TaNb4C4 (I4/m), (101) surface, ending in Nb over C and Nb / r²SCAN / outward displacement of the outermost Nb atoms relative to the slab centre -0.20 angstrom